DFT results

RhPTe (Pca21) was studied in r2SCAN shifted to the HSE06 gap, where its calculated onset energy in excess of the band gap E$_g$ equals 0.62 eV, its photon energy hν at the 10 per micron onset of direct absorption equals 1.83 eV, its linear absorption coefficient (direct transitions, 589 nm) equals 22 per μm and its ideal solar conversion efficiency of a 0.5 micron thick PV cell without phonon-assisted absorption equals 16.0 %.
Within r2SCAN + SOC, bismuth triselenide (R$\bar{3}$c, #167) is found to have an energy separation of the spin-split valence bands of 0.00 meV, a spin-splitting parameter α of the valence band of 0.00 eV Å, a conduction-band spin splitting of 0.00 meV and a conduction band spin splitting parameter α$_c$ of 0.00 eV Å.